Computed values

crystal  space group  system  theory  remark  result  measured
TiMoN  I-4m2  -  PET-OMAD-S (machine-learned potential)  without LO-TO splitting  top zone-centre optical mode 660 cm⁻¹  -
InGa5PAs5  Cm  -  PBE+D3(BJ)  -  reciprocal of the direction-averaged inverse hole effective mass 0.072 m₀  -
CdCl2-type CdBr2  -  -  r2SCAN+rVV10  -  volumetric mass density 5.24 g cm⁻³; energy relative to the most stable decomposition products -110 meV atom⁻¹; E_coh per atom 2.48 eV per atom  density = 5.19 g/cm³ (298 K), cohesive energy = 156.4 kcal/mol (298 K)
MgRhSb  F-43m  -  linear response in PBEsol  -  λe-ph 0.47  -
Sc5Si3  I4/mcm  -  DFT-PBE  -  highest magnetic moment on any atom 0.08 Bohr magnetons; magnetization 0.05 T; abs((N_↑ − N_↓)/(N_↑ + N_↓)) at EF 33 %; magnetic energy difference ΔE = E_other − EFM (lowest-energy other order) 1 meV per magnetic atom  -
MgZn5O6  Cm  temperature: 300, bands: hse06, carriers: electrons, doping: 19  strained cells' stresses (r2SCAN)  -  AMSET input longitudinal modulus 202 GPa  -
Na2ZnGe5  I-42d  -  DFT-r2SCAN  -  magnetic moment per atom 0.00 μB/atom  -
alpha-Fe2O3  R-3c  -  r2SCAN+rVV10  -  theoretical bandgap 1.50 eV  band gap = 2.2 eV (hematite)